DFT-r2SCAN predicts that LiCa$_2$RhN$_2$ in Pmmm, no. 47 has a magnetic moment per formula unit of 0.00 μB.
DFT (LDA) gives Fe$_5$Ge$_3$ in Im$\bar{3}$m, no. 229 (remark: another spin order may be lower) a total spin moment per formula unit of 3.81 μB.
DFT-r2SCAN gives Fe$_3$Sb$_2$ in P$\bar{6}$m2, no. 187 a total magnetization of 7.5 μB per formula unit.
r2SCAN+rVV10 gives KSmO$_2$ in P6$_3$/mmc, no. 194 (remark: 4f moments left out) a magnetic moment of 0.00 μB per formula unit.
DFT-HSE06 predicts that CoTeO$_3$ in Pnma, no. 62 has a total magnetization of 0.00 μB per formula unit.
DFT-HSE06 predicts that Si$_2$Te$_3$ in C2, no. 5 has a total magnetic moment of 0.00 μB per formula unit.
HLE16 gives K$_2$FeSe$_2$ in Ibam, no. 72 (remark: other calculations of this phase find no net moment) a total magnetic moment of 4.0 μB/formula unit.
r2SCAN+D3 gives Cu$_2$MnAl Heusler alloy in Fm$\bar{3}$m, no. 225 a total magnetic moment of 3.75 μB/formula unit.